Calculated properties

SrThBr6 (Pmma), holes by r²SCAN+SOC => S at carrier concentration 1e+18 cm⁻³ and T = 600 K 669 uV/K, S at carrier concentration 1e+19 cm⁻³ and T = 600 K 471 uV/K, S at carrier concentration 1e+20 cm⁻³ and T = 600 K 278 uV/K, S at carrier concentration 1e+21 cm⁻³ and T = 600 K 112 uV/K